DFT results

Within r²SCAN, SrCaGaNbO6 [I-4] is found to have a volume of the conventional unit cell (Z = 2) of 239.0 Å³. Within GGA-PBEsol, ZnGeN2 [P3m1] is found to have a volume of the conventional unit cell of 46.09 Å³ and a number of formula units Z of 1. Within r²SCAN, Ba2Sr4Te5S [P-1, No. 2] is found to have a volume of the conventional unit cell of 457.0 Å³, a number of formula units Z of 1 and a volume per atom of 38.08 Å³. BaAlSiH [P3m1] was studied in r2SCAN+rVV10, where its volume of the conventional unit cell equals 83.88 Å³ and its number of formula units Z equals 1. Within r²SCAN, TiMo [R-3m, No. 166] is found to have a volume of the conventional unit cell (hexagonal axes) of 97.17 Å³ and a number of formula units Z of 3. Within r²SCAN, NiBe4Al [F-43m, No. 216] is found to have a volume of the conventional unit cell (Z = 4) of 216.0 Å³. Within r2SCAN+U, CoPtO3 [R-3, No. 148] is found to have a volume of the conventional unit cell (hexagonal axes, 30 atoms) of 324.3 Å³. Within revTPSS, rock-salt calcium selenide is found to have a volume of the conventional unit cell of 208.7 Å³ and a number of atoms in the cell of 8.